Computed values

Calculations on YF3 (yttrium(III) fluoride) (P63/m) with r2SCAN shifted to the HSE06 gap yield an absorption threshold for vertical transitions at α = 1 μm⁻¹ of 10.77 eV, a calculated absorption onset energy minus bandgap of 0.34 eV, an absorption threshold for vertical transitions at α = 10 μm⁻¹ of 10.92 eV, an α_dir(589 nm) of 0.00 per μm and a theoretical maximum power conversion efficiency of a 0.5 μm thick solar cell from direct absorption of 0.0 %.

Calculations on C5H5ClN2 (P21/c) with r2SCAN+rVV10 shifted to the HSE06 gap yield an absorption threshold for vertical transitions at α = 1 μm⁻¹ of 4.06 eV, a calculated absorption onset energy minus bandgap of 0.18 eV, an absorption threshold for vertical transitions at α = 10 μm⁻¹ of 4.13 eV, an α_dir(589 nm) of 0.00 per μm and a theoretical maximum power conversion efficiency of a 0.5 μm thick solar cell from direct absorption of 0.0 %.